- Ba3La2UN6 [C2/m]: r2SCAN meta-GGA convex hull distance ΔE_hull 0.0 meV per atom, energy of cohesion 5.27 eV/atom, mass density 7.28 g/cm^3, ΔE_f with SOC -1.278 eV/atom
- monoclinic C13H8Cu2N2O5 [C2/c, monoclinic]: r2SCAN+rVV10 convex hull distance ΔE_hull 236 meV per atom, energy of cohesion 5.33 eV/atom, mass density 1.99 g/cm^3
- trigonal NaPuVCl6 [P-31c, trigonal]: r2SCAN+U convex hull distance ΔE_hull 23 meV per atom, mass density 3.70 g/cm^3
- monoclinic Li4GdUO6 [C2, monoclinic]: r2SCAN+U convex hull distance ΔE_hull 87 meV per atom, mass density 6.16 g/cm^3